Computed values

Ca2Sc3S6 (No. 12) | r²SCAN | ρλ product along the least favorable axis: 38.9 ×10⁻¹⁶ Ω m²
Ca2Pd7Al12 (No. 174) | r²SCAN | ρλ product along the least favorable axis: 34.2 ×10⁻¹⁶ Ω m²
CaTaIr (No. 129) | r²SCAN | ρλ product along the least favorable axis: 62.6 ×10⁻¹⁶ Ω m²
Ta4Mo3Rh (Pmmm) | r²SCAN | ρλ product along the least favorable axis: 12.4 ×10⁻¹⁶ Ω m²
Zr4NiAg (No. 124) | r²SCAN | ρλ product along the least favorable axis: 22.5 ×10⁻¹⁶ Ω m²
BaIrSn5 (No. 123) | r²SCAN | ρλ product along the least favorable axis: 33.8 ×10⁻¹⁶ Ω m²
Sc3Ge7 (Cmmm) | r²SCAN | ρλ product along the least favorable axis: 31.3 ×10⁻¹⁶ Ω m²
BaAu2Ge (No. 119) | r²SCAN | ρλ product along the least favorable axis: 37.0 ×10⁻¹⁶ Ω m²
YZnAl2 (No. 63) | r²SCAN | ρλ product along the least favorable axis: 17.6 ×10⁻¹⁶ Ω m²
La3NSe2 (No. 15) | r²SCAN+rVV10 | ρλ product along the least favorable axis: 38.7 ×10⁻¹⁶ Ω m²
V6W5Al (No. 71) | r²SCAN | ρλ product along the least favorable axis: 12.9 ×10⁻¹⁶ Ω m²
BaAl2Si2 (No. 139) | r²SCAN | ρλ product along the least favorable axis: 83.4 ×10⁻¹⁶ Ω m²
Sr3Pt4Zn7 (No. 12) | r²SCAN | ρλ product along the least favorable axis: 26.2 ×10⁻¹⁶ Ω m²
Y3IrIn5 (No. 189) | r²SCAN | ρλ product along the least favorable axis: 31.0 ×10⁻¹⁶ Ω m²
LaVSb3 (No. 57) | r²SCAN+rVV10 | ρλ product along the least favorable axis: 243 ×10⁻¹⁶ Ω m²
Mn3FeSe6 (No. 146) | r²SCAN | ρλ product along the least favorable axis: 43.2 ×10⁻¹⁶ Ω m² | transport spin polarization Pt: 100 %